Simulation summary

Q: What does r²SCAN give for HfTa5C5 [C2/m, No. 12]?
A: The shear elastic modulus is 184 GPa, the Young's modulus (Y) is 455 GPa, the negative ratio of transverse to axial strain is 0.24, the crystal density is 14.2 g/cc, the bulk modulus B is 290 GPa and the universal anisotropy factor AU is 0.21.

Task: estimate the r²SCAN result for Ni5AlP2 [Immm, No. 71].
Answer: shear elastic modulus 63.0 GPa, Young's modulus (Y) 169 GPa, negative ratio of transverse to axial strain 0.34, crystal density 6.77 g/cc, bulk modulus B 181 GPa and universal anisotropy factor AU 0.82

Task: estimate the r2SCAN+rVV10 result for C12H20N14Ni [P-1, No. 2].
Answer: shear elastic modulus 8.7 GPa, Young's modulus (Y) 22.9 GPa, negative ratio of transverse to axial strain 0.31, crystal density 1.78 g/cc, bulk modulus B 18.0 GPa and universal anisotropy factor AU 4.8

Task: estimate the r²SCAN result for Y8GaAs3Se4 [R-3m].
Answer: shear elastic modulus 50.5 GPa, Young's modulus (Y) 124 GPa, negative ratio of transverse to axial strain 0.23, crystal density 5.57 g/cc, bulk modulus B 75.9 GPa and universal anisotropy factor AU 0.58

Task: estimate the r²SCAN result for Ba6CuAu [P-31c, No. 163].
Answer: shear elastic modulus 7.6 GPa, Young's modulus (Y) 19.0 GPa, negative ratio of transverse to axial strain 0.24, crystal density 4.23 g/cc, bulk modulus B 12.4 GPa and universal anisotropy factor AU 0.02

Q: What does r²SCAN give for Sr4(CN2)N2 [Pnma]?
A: The shear elastic modulus is 20.8 GPa, the Young's modulus (Y) is 54.9 GPa, the negative ratio of transverse to axial strain is 0.32, the crystal density is 4.12 g/cc, the bulk modulus B is 46.1 GPa and the universal anisotropy factor AU is 1.1.

Task: estimate the r2SCAN+rVV10 result for AgInSiSe4 [I-4].
Answer: shear elastic modulus 19.1 GPa, Young's modulus (Y) 49.2 GPa, negative ratio of transverse to axial strain 0.29, crystal density 5.30 g/cc, bulk modulus B 38.2 GPa and universal anisotropy factor AU 0.92

Task: estimate the r2SCAN+U result for Pb5Ti5O14 [P1, No. 1].
Answer: shear elastic modulus 32.6 GPa, Young's modulus (Y) 82.5 GPa, negative ratio of transverse to axial strain 0.27, crystal density 7.41 g/cc, bulk modulus B 24.1 GPa and universal anisotropy factor AU 11

Q: What does r²SCAN give for Zr4Ru3Pd [Pmmm]?
A: The shear elastic modulus is 48.7 GPa, the Young's modulus (Y) is 134 GPa, the negative ratio of transverse to axial strain is 0.38, the crystal density is 9.13 g/cc, the bulk modulus B is 179 GPa and the universal anisotropy factor AU is 2.1.

Task: estimate the r²SCAN result for Hf2ZrO6 [Pca21, No. 29].
Answer: shear elastic modulus 115 GPa and Young's modulus (Y) 292 GPa

Q: What does r2SCAN+rVV10 give for sanbornite (barium disilicate)?
A: The shear elastic modulus is 37 GPa and the Young's modulus (Y) is 93 GPa.

Q: What does r²SCAN give for Sc6Ir5Ag [Immm, No. 71]?
A: The shear elastic modulus is 54.5 GPa, the Young's modulus (Y) is 147 GPa, the negative ratio of transverse to axial strain is 0.35, the crystal density is 10.9 g/cc, the bulk modulus B is 161 GPa and the universal anisotropy factor AU is 2.0.

Q: What does r²SCAN give for Rh3Tl2S2 [R-3m, No. 166]?
A: The shear elastic modulus is 44.4 GPa, the Young's modulus (Y) is 115 GPa, the negative ratio of transverse to axial strain is 0.30, the crystal density is 9.87 g/cc, the bulk modulus B is 92.6 GPa and the universal anisotropy factor AU is 0.26.

Q: What does r2SCAN+U give for Y2V3O9 [P21, No. 4]?
A: The shear elastic modulus is 87.5 GPa, the Young's modulus (Y) is 222 GPa, the negative ratio of transverse to axial strain is 0.27, the crystal density is 4.94 g/cc, the bulk modulus B is 161 GPa and the universal anisotropy factor AU is 0.14.

Q: What does r²SCAN give for WCo2B4 [Immm, No. 71]?
A: The shear elastic modulus is 202 GPa and the Young's modulus (Y) is 504 GPa.

Q: What does r²SCAN give for BaGe7P12 [R-3, No. 148]?
A: The shear elastic modulus is 37.7 GPa, the Young's modulus (Y) is 90.4 GPa, the negative ratio of transverse to axial strain is 0.20, the crystal density is 3.87 g/cc, the bulk modulus B is 49.9 GPa and the universal anisotropy factor AU is 0.30.